SrNbSi2O7 (space group C2) / r²SCAN / effective valence band density of states (300 K): 1.3e+21 per cm³
Cu2Mn3Sn(PO4)6 (space group P1) / r2SCAN+U / effective valence band density of states (300 K): 8.9e+19 per cm³ / valence-band separation E_v1 − E_v2 within the VBM spin channel: 0.34 eV / energy offset to the valence-band maximum of the other spin channel: 0.94 eV
CrVO4 (space group P21) / r2SCAN+U / effective valence band density of states (300 K): 8.2e+19 per cm³ / valence-band separation E_v1 − E_v2 within the VBM spin channel: 0.37 eV / energy offset to the valence-band maximum of the other spin channel: 0.97 eV
cesium superoxide (space group C2/m) / r²SCAN / effective valence band density of states (300 K): 2.1e+20 per cm³ / energy offset to the valence-band maximum of the other spin channel: 0.57 eV
C30H30Gd2N2O16 (space group P-1) / r2SCAN+rVV10 / effective valence band density of states (300 K): 4.9e+20 per cm³ / valence-band separation E_v1 − E_v2 within the VBM spin channel: 0.02 eV / energy offset to the valence-band maximum of the other spin channel: 0.03 eV
NaPdH2F8 (space group P-1) / r2SCAN+rVV10 / effective valence band density of states (300 K): 7.2e+20 per cm³ / valence-band separation E_v1 − E_v2 within the VBM spin channel: 0.12 eV / energy offset to the valence-band maximum of the other spin channel: 0.15 eV
SrIrF6 (space group P-1) / r²SCAN / effective valence band density of states (300 K): 2e+21 per cm³ / valence-band separation E_v1 − E_v2 within the VBM spin channel: 0.00 eV / energy offset to the valence-band maximum of the other spin channel: 0.25 eV
MnPuCl5 (space group C2/c) / r2SCAN+U+rVV10 / effective valence band density of states (300 K): 1.2e+21 per cm³ / valence-band separation E_v1 − E_v2 within the VBM spin channel: 0.00 eV / energy offset to the valence-band maximum of the other spin channel: 2.39 eV
BaMnUO6 (space group P312) / r2SCAN+U / effective valence band density of states (300 K): 6.9e+20 per cm³ / valence-band separation E_v1 − E_v2 within the VBM spin channel: 0.00 eV / energy offset to the valence-band maximum of the other spin channel: 0.07 eV
BaW2O6 (space group C2/m) / r2SCAN+U / effective valence band density of states (300 K): 2.8e+20 per cm³ / valence-band separation E_v1 − E_v2 within the VBM spin channel: 0.23 eV / energy offset to the valence-band maximum of the other spin channel: 2.17 eV
RbBaVF6 (space group P3m1) / r2SCAN+U / effective valence band density of states (300 K): 1.6e+21 per cm³ / valence-band separation E_v1 − E_v2 within the VBM spin channel: 0.02 eV
BaSrGdNbO6 (space group P-1) / r²SCAN / effective valence band density of states (300 K): 9.6e+19 per cm³ / valence-band separation E_v1 − E_v2 within the VBM spin channel: 0.00 eV / energy offset to the valence-band maximum of the other spin channel: 0.21 eV
Li4RhHfO6 (space group C2) / r²SCAN / effective valence band density of states (300 K): 2.2e+20 per cm³ / valence-band separation E_v1 − E_v2 within the VBM spin channel: 0.14 eV / energy offset to the valence-band maximum of the other spin channel: 0.21 eV
Tl2NiCo3F12 (space group C2/m) / r2SCAN+U / effective valence band density of states (300 K): 1.2e+21 per cm³ / valence-band separation E_v1 − E_v2 within the VBM spin channel: 0.03 eV / energy offset to the valence-band maximum of the other spin channel: 0.40 eV
FeNbF6 (space group P-1) / r2SCAN+U / effective valence band density of states (300 K): 2.4e+20 per cm³ / valence-band separation E_v1 − E_v2 within the VBM spin channel: 1.24 eV
CoFe3V2(PO4)6 (space group P1) / r2SCAN+U / effective valence band density of states (300 K): 1.1e+21 per cm³ / valence-band separation E_v1 − E_v2 within the VBM spin channel: 0.16 eV / energy offset to the valence-band maximum of the other spin channel: 0.02 eV
RbPu2F7 (space group Cmmm) / r²SCAN / effective valence band density of states (300 K): 2.9e+21 per cm³ / valence-band separation E_v1 − E_v2 within the VBM spin channel: 0.00 eV
KIrIO6 (space group P312) / r²SCAN / effective valence band density of states (300 K): 8.8e+19 per cm³ / valence-band separation E_v1 − E_v2 within the VBM spin channel: 0.47 eV / energy offset to the valence-band maximum of the other spin channel: 0.23 eV
Y2CuFeO6 (space group P21/c) / r2SCAN+U / effective valence band density of states (300 K): 2e+19 per cm³ / valence-band separation E_v1 − E_v2 within the VBM spin channel: 0.00 eV / energy offset to the valence-band maximum of the other spin channel: 0.32 eV
TlCuPuSe3 (space group Cmcm) / r2SCAN+rVV10 / effective valence band density of states (300 K): 1.7e+20 per cm³ / valence-band separation E_v1 − E_v2 within the VBM spin channel: 0.03 eV / energy offset to the valence-band maximum of the other spin channel: 0.10 eV
CeCuOS (space group P4/nmm) / r²SCAN / effective valence band density of states (300 K): 7.6e+20 per cm³ / valence-band separation E_v1 − E_v2 within the VBM spin channel: 0.03 eV / energy offset to the valence-band maximum of the other spin channel: 1.31 eV
CaRhTeO6 (space group P-31c) / r²SCAN / effective valence band density of states (300 K): 2.4e+20 per cm³ / valence-band separation E_v1 − E_v2 within the VBM spin channel: 0.00 eV / energy offset to the valence-band maximum of the other spin channel: 0.21 eV
YVW2O8 (space group P2/c) / r2SCAN+U / effective valence band density of states (300 K): 1.2e+20 per cm³ / valence-band separation E_v1 − E_v2 within the VBM spin channel: 0.02 eV / energy offset to the valence-band maximum of the other spin channel: 2.34 eV
Na2SrMnCl6 (space group R3) / r2SCAN+U+rVV10 / effective valence band density of states (300 K): 9.5e+20 per cm³ / valence-band separation E_v1 − E_v2 within the VBM spin channel: 0.00 eV / energy offset to the valence-band maximum of the other spin channel: 0.81 eV
Zn9Mn3(PO4)8 (space group P-1) / r2SCAN+U / effective valence band density of states (300 K): 9.1e+20 per cm³ / valence-band separation E_v1 − E_v2 within the VBM spin channel: 0.00 eV / energy offset to the valence-band maximum of the other spin channel: 0.02 eV
Pa2BrCl8 (space group C2/m) / r2SCAN+rVV10 / effective valence band density of states (300 K): 8.7e+20 per cm³ / valence-band separation E_v1 − E_v2 within the VBM spin channel: 2.42 eV / energy offset to the valence-band maximum of the other spin channel: 2.47 eV
InCrTaO6 (space group P42nm) / r2SCAN+U / effective valence band density of states (300 K): 1.1e+20 per cm³ / valence-band separation E_v1 − E_v2 within the VBM spin channel: 0.00 eV / energy offset to the valence-band maximum of the other spin channel: 0.31 eV
RbSrCrCl6 (space group P-31c) / r2SCAN+U+rVV10 / effective valence band density of states (300 K): 8.8e+20 per cm³ / valence-band separation E_v1 − E_v2 within the VBM spin channel: 0.00 eV / energy offset to the valence-band maximum of the other spin channel: 0.20 eV
RuP3O9 (space group P-1) / r²SCAN / effective valence band density of states (300 K): 6.4e+20 per cm³ / valence-band separation E_v1 − E_v2 within the VBM spin channel: 0.11 eV / energy offset to the valence-band maximum of the other spin channel: 0.05 eV
MnVO3 (space group Cmcm) / r2SCAN+U / effective valence band density of states (300 K): 7.9e+20 per cm³ / valence-band separation E_v1 − E_v2 within the VBM spin channel: 0.00 eV / energy offset to the valence-band maximum of the other spin channel: 2.35 eV
Y3MoO7 (space group C2221) / r2SCAN+U / effective valence band density of states (300 K): 1.3e+20 per cm³ / valence-band separation E_v1 − E_v2 within the VBM spin channel: 0.13 eV / energy offset to the valence-band maximum of the other spin channel: 1.14 eV
Rb2LiTiBr6 (space group C2/m) / r2SCAN+U+rVV10 / effective valence band density of states (300 K): 1.2e+20 per cm³ / valence-band separation E_v1 − E_v2 within the VBM spin channel: 1.12 eV / energy offset to the valence-band maximum of the other spin channel: 1.01 eV